DFT results

At the GFN1-xTB (tight binding) level, orthorhombic B6 N5 P1 (Amm2, #38) shows a cell volume V of 232.2 Å³ and a number of formula units Z of 2.
According to PET-OMAD-S (machine-learned potential), orthorhombic Ge1 Sc2 Se1 Te3 (Imm2, #44) has a volume of the conventional unit cell of 376.1 Å³, a number of atoms in the cell of 14 and a volume per atom of 26.87 Å³.
According to vdW-DF-C09, rhombohedral S5 Sn1 Zn4 (R-3m, #166) has a cell volume (hexagonal axes) of 528.4 Å³, a number of atoms in the cell of 30 and a volume per atom of 17.61 Å³.
At the rigid-ion Morse (force field) level, ZrO2 (P42/nmc) (remark: doubtful) shows a unit-cell volume (6 atoms) of 66.03 Å³.
At the MACE-MPA-0+D3(BJ) (machine-learned potential) level, triclinic Na2 O4 Sn1 Zn1 (P1, #1) shows a unit cell volume (Z = 3) of 279.0 Å³ and a volume per atom of 11.62 Å³.
At the MEAM (force field) level, hexagonal Co1 Pt5 (P-62m, #189) shows a conventional cell volume (6 atoms) of 87.62 Å³ and a volume per atom of 14.60 Å³.
At the r²SCAN+D3(BJ) level, Cs2CaH2Cl2 (P4/mmm) shows a unit-cell volume (7 atoms) of 216.8 Å³.
According to LAK, MgAlNS (P4/mmm) has a volume of the unit cell (4 atoms) of 50.78 Å³.
According to rev-vdW-DF2, monoclinic Ge4 S2 Se1 Te1 (Cm, #8) has a conventional cell volume of 755.0 Å³ and a number of formula units Z of 4.
At the DFT (PBE) level, cubic B6 Co13 Fe8 Zr2 (Fm-3m, #225) shows a volume of the conventional unit cell of 1204 Å³ and a number of formula units Z of 4.
According to r²SCAN+rVV10, Mg2PbSnSe4 (Pmm2) has a cell volume V (8 atoms) of 195.5 Å³ and a volume per atom of 24.44 Å³.
At the r2SCAN meta-GGA level, orthorhombic As7 B2 Ga1 In4 (Imm2, #44) shows a cell volume (Z = 2) of 639.3 Å³.
According to DFT-LDA, hexagonal Cu6 Sb1 Sn1 (P-6m2, #187) has a conventional cell volume (8 atoms) of 110.0 Å³.
According to CHGNet 0.3.0 (machine-learned potential), tetragonal Ge2 Ni2 Y1 (I4/mmm, #139) has a unit cell volume (10 atoms) of 162.1 Å³.
At the DFT (PBE) level, Fe2BeB2 (P4/mbm) shows a unit cell volume (10 atoms) of 77.90 Å³.
According to DFT (PBEsol), cubic Cu7 W1 (Fm-3m, #225) has a unit cell volume (Z = 4) of 388.0 Å³.